Calculated properties

Cu2InTe2S (Cc, no. 9) by r2SCAN+rVV10 (remark: metallic, and in good metals electrons carry most of the heat) -> B/G ratio 3.29, speed of sound (longitudinal) 3.84 km/s, transverse sound velocity 1.78 km/s, average speed of sound 2.01 km/s, Debye temperature T_D 205 K, lower limit of lattice thermal conductivity 0.49 W/m-K
Pd2As2O7 (C2/c, no. 15) by r2SCAN -> B/G ratio 2.10, speed of sound (longitudinal) 4.10 km/s, transverse sound velocity 2.21 km/s, average speed of sound 2.47 km/s, Debye temperature T_D 309 K, lower limit of lattice thermal conductivity 0.84 W/m-K
Sc6AgC3 (P2_1/m, no. 11) by r2SCAN (remark: metallic, and in good metals electrons carry most of the heat) -> B/G ratio 2.38, speed of sound (longitudinal) 6.17 km/s, transverse sound velocity 3.20 km/s, average speed of sound 3.58 km/s, Debye temperature T_D 415 K, lower limit of lattice thermal conductivity 1.1 W/m-K
MgCd2Te3 (Cc, no. 9) by r2SCAN+rVV10 -> B/G ratio 3.09, speed of sound (longitudinal) 3.39 km/s, transverse sound velocity 1.61 km/s, average speed of sound 1.82 km/s, Debye temperature T_D 167 K, lower limit of lattice thermal conductivity 0.35 W/m-K
Sc2Mo4Al3C3 (Cmcm, no. 63) by r2SCAN (remark: metallic, and in good metals electrons carry most of the heat) -> B/G ratio 1.67, speed of sound (longitudinal) 7.25 km/s, transverse sound velocity 4.18 km/s, average speed of sound 4.64 km/s, Debye temperature T_D 571 K, lower limit of lattice thermal conductivity 1.5 W/m-K
Ag2ZnAl (P4/mmm, no. 123) by r2SCAN (remark: metallic, and in good metals electrons carry most of the heat) -> B/G ratio 3.50, speed of sound (longitudinal) 4.35 km/s, transverse sound velocity 1.98 km/s, average speed of sound 2.23 km/s, Debye temperature T_D 265 K, lower limit of lattice thermal conductivity 0.74 W/m-K
Ti2Pd3Au2 (C2/m, no. 12) by r2SCAN (remark: metallic, and in good metals electrons carry most of the heat) -> B/G ratio 3.00, speed of sound (longitudinal) 4.46 km/s, transverse sound velocity 2.15 km/s, average speed of sound 2.41 km/s, Debye temperature T_D 286 K, lower limit of lattice thermal conductivity 0.77 W/m-K
magnesium oxide (Ibam, no. 72) by r2SCAN -> B/G ratio 1.93, speed of sound (longitudinal) 8.56 km/s, transverse sound velocity 4.73 km/s, average speed of sound 5.27 km/s, Debye temperature T_D 700 K, lower limit of lattice thermal conductivity 2.0 W/m-K [lab value: MgO (Fm-3m): Debye temperature 946 K (calorimetric, low-temperature limit); MgO (periclase, Fm-3m): longitudinal speed of sound 9.68 km/s (298 K, isotropic average from elastic moduli), transverse speed of sound 6.05 km/s (298 K, isotropic aggregate (VRH))]
V3O5F3 (Cc) by r2SCAN+U -> B/G ratio 1.59, speed of sound (longitudinal) 5.22 km/s, transverse sound velocity 3.06 km/s, average speed of sound 3.39 km/s, Debye temperature T_D 449 K, lower limit of lattice thermal conductivity 1.2 W/m-K
thallium gallium telluride (I4/mcm, no. 140) by r2SCAN+rVV10 -> B/G ratio 1.71, speed of sound (longitudinal) 2.69 km/s, transverse sound velocity 1.54 km/s, average speed of sound 1.71 km/s, Debye temperature T_D 163 K, lower limit of lattice thermal conductivity 0.33 W/m-K [lab value: Debye temperature 155 K (TlSe type)]
CsEuBi (P4/nmm, no. 129) by r2SCAN+rVV10 -> B/G ratio 2.40, speed of sound (longitudinal) 2.09 km/s, transverse sound velocity 1.08 km/s, average speed of sound 1.21 km/s, Debye temperature T_D 100 K, lower limit of lattice thermal conductivity 0.18 W/m-K
Ni2AsTe (P-6m2) by r2SCAN (remark: metallic, and in good metals electrons carry most of the heat) -> B/G ratio 3.13, speed of sound (longitudinal) 4.63 km/s, transverse sound velocity 2.19 km/s, average speed of sound 2.47 km/s, Debye temperature T_D 290 K, lower limit of lattice thermal conductivity 0.78 W/m-K
cadmium telluride (P6_422, no. 181) by r2SCAN+rVV10 -> B/G ratio 2.60, speed of sound (longitudinal) 3.36 km/s, transverse sound velocity 1.69 km/s, average speed of sound 1.90 km/s, Debye temperature T_D 180 K, lower limit of lattice thermal conductivity 0.38 W/m-K [lab value: CdTe (phase not stated): Debye temperature 158 K (low-temperature limit); CdTe (zincblende, F-43m): longitudinal speed of sound 3.4 km/s (300 K), transverse speed of sound 1.7 km/s (300 K)]
Sc6NiSe2 (P-62m, no. 189) by r2SCAN (remark: metallic, and in good metals electrons carry most of the heat) -> B/G ratio 1.94, speed of sound (longitudinal) 5.47 km/s, transverse sound velocity 3.02 km/s, average speed of sound 3.37 km/s, Debye temperature T_D 372 K, lower limit of lattice thermal conductivity 0.88 W/m-K
La2CuInS5 (Cmc21) by r2SCAN -> B/G ratio 2.25, speed of sound (longitudinal) 5.03 km/s, transverse sound velocity 2.66 km/s, average speed of sound 2.97 km/s, Debye temperature T_D 318 K, lower limit of lattice thermal conductivity 0.74 W/m-K
WMnRuAl (F-43m, no. 216) by r2SCAN (remark: metallic, and in good metals electrons carry most of the heat) -> B/G ratio 1.86, speed of sound (longitudinal) 6.40 km/s, transverse sound velocity 3.58 km/s, average speed of sound 3.99 km/s, Debye temperature T_D 500 K, lower limit of lattice thermal conductivity 1.3 W/m-K
Pd4BBi (C2/c) by r2SCAN (remark: metallic, and in good metals electrons carry most of the heat) -> B/G ratio 4.41, speed of sound (longitudinal) 3.90 km/s, transverse sound velocity 1.63 km/s, average speed of sound 1.84 km/s, Debye temperature T_D 219 K, lower limit of lattice thermal conductivity 0.63 W/m-K
Zr3Fe8Al (P3m1) by r2SCAN (remark: metallic, and in good metals electrons carry most of the heat) -> B/G ratio 1.87, speed of sound (longitudinal) 5.80 km/s, transverse sound velocity 3.24 km/s, average speed of sound 3.61 km/s, Debye temperature T_D 442 K, lower limit of lattice thermal conductivity 1.2 W/m-K
Cu2NiF5 (Cmcm, no. 63) by r2SCAN+U (remark: metallic, and in good metals electrons carry most of the heat) -> B/G ratio 3.89, speed of sound (longitudinal) 4.75 km/s, transverse sound velocity 2.08 km/s, average speed of sound 2.35 km/s, Debye temperature T_D 299 K, lower limit of lattice thermal conductivity 0.90 W/m-K
MgHfIr4Zn2 (P4/mmm, no. 123) by r2SCAN (remark: metallic, and in good metals electrons carry most of the heat) -> B/G ratio 2.28, speed of sound (longitudinal) 4.62 km/s, transverse sound velocity 2.43 km/s, average speed of sound 2.72 km/s, Debye temperature T_D 330 K, lower limit of lattice thermal conductivity 0.88 W/m-K
La2GeS (I41/amd) by r2SCAN+rVV10 (remark: metallic, and in good metals electrons carry most of the heat) -> B/G ratio 1.67, speed of sound (longitudinal) 4.68 km/s, transverse sound velocity 2.70 km/s, average speed of sound 3.00 km/s, Debye temperature T_D 294 K, lower limit of lattice thermal conductivity 0.61 W/m-K
Mg2MnSe3 (Imm2, no. 44) by r2SCAN+rVV10 -> B/G ratio 3.23, speed of sound (longitudinal) 4.48 km/s, transverse sound velocity 2.09 km/s, average speed of sound 2.36 km/s, Debye temperature T_D 238 K, lower limit of lattice thermal conductivity 0.55 W/m-K
Hf5AgSn3 (P6_3/mcm, no. 193) by r2SCAN (remark: metallic, and in good metals electrons carry most of the heat) -> B/G ratio 2.04, speed of sound (longitudinal) 4.15 km/s, transverse sound velocity 2.26 km/s, average speed of sound 2.52 km/s, Debye temperature T_D 272 K, lower limit of lattice thermal conductivity 0.63 W/m-K
Ni2NbBO6 (Pnma, no. 62) by r2SCAN+U -> B/G ratio 2.13, speed of sound (longitudinal) 7.65 km/s, transverse sound velocity 4.11 km/s, average speed of sound 4.59 km/s, Debye temperature T_D 638 K, lower limit of lattice thermal conductivity 1.9 W/m-K